BaCd₂As₂ (space group I4/mmm) by HSEsol → volume 25.6 Å³ per atom
diaspore (aluminum oxide hydroxide), temp. 300 K by DFT-r2SCAN → median speed (heat carriers along the best direction) 4.0 km/s, median lifetime (heat carriers along the best direction) 4.1 ps
BaCaZnSb₂ (space group Cmc2₁) by r2SCAN + spin-orbit coupling (remark: The undoped crystal's own electrons and holes change the coefficient by 10 μV/K or more up to 10¹⁸ per cm³ at 300 K, up to 10¹⁹ at 600 K and up to 10¹⁹ at 900 K, and the second set's often at heavier doping and lower temperature too. Those values, of which some even have their sign reversed, hang on the gap, and on giving electrons and holes the same relaxation time. r2SCAN usually makes a gap too narrow. HSE06 gives these bands a gap of 0.36 eV) → undoped conductivity over relaxation time (c, 300 K) 0.020 ×10¹⁸ per Ω m s, undoped conductivity over relaxation time (c, 600 K) 0.37 ×10¹⁸ per Ω m s, undoped conductivity over relaxation time (c, 900 K) 1.3 ×10¹⁸ per Ω m s
RuP₃ (space group P1̄), Va_P defect, 2i site at (0.16, 0.78, 0.34) by r2SCAN with HSE06 band edges (remark: further charges may be stable) → unpaired electrons (charge +1) 0.00, unpaired electrons (charge 0) 1, unpaired electrons (charge -1) 2
lithium hexafluoroarsenate(V) (LiAsF₆) (space group R3̄) by DFT-r2SCAN → energy above hull 0.0 meV/atom, cohesive energy 3.80 eV/atom, density 3.53 g/cm³
ScTlGeF₆ (space group P312) by PET-MAD-S 1.6 (machine-learned potential) → lowest optical phonon at the zone centre (negative if imaginary) -119.4 cm⁻¹
CaMn₃Au₂ (space group P6/mmm) by DFT-r2SCAN → density 8.47 g/cm³, energy above competing phases 122 meV/atom, cohesive energy 3.44 eV/atom, states at Fermi level 0.51 per eV per atom
PtAgIn4 (space group P4/mmm) by DFT-r2SCAN → absorption of a small sphere in water (400 to 700 nm) 13 μm²/μm³, absorption of a small sphere in water (700 to 1350 nm) 3.8 μm²/μm³